Computed values

r²SCAN gives monoclinic Rb2TeO4 (C2/m, No. 12) a mean Bader charge (Rb) of 0.89 e, a mean Bader charge (Te) of 3.11 e and a mean Bader charge (O) of -1.22 e.